trigonal Sr₂CoZnO₂Se₂ in P3m1, no. 156
functional: hybrid DFT (HSE06)
remark: not the ground state; without LO-TO splitting
top optical phonon: 629 cm-1

Ca2ScTaO6 in P21/c, holes
functional: r2SCAN with spin–orbit coupling
Seebeck coefficient at 900 K (doping 1e+18 per cm³): 916 μV/K
Seebeck coefficient at 900 K (doping 1e+19 per cm³): 718 μV/K
Seebeck coefficient at 900 K (doping 1e+20 per cm³): 520 μV/K
Seebeck coefficient at 900 K (doping 1e+21 per cm³): 325 μV/K

rhombohedral CaAuBi in R3m, no. 160
functional: r2SCAN+rVV10
interband ε2 (3 eV): 15
interband ε2 (5 eV): 6.8

trigonal Al₂VF₉ in P-3m1, no. 164
functional: r2SCAN+U
remark: has imaginary modes
most imaginary phonon frequency: -66 cm-1
highest phonon frequency: 779 cm-1
highest longitudinal phonon frequency at gamma: 779 cm-1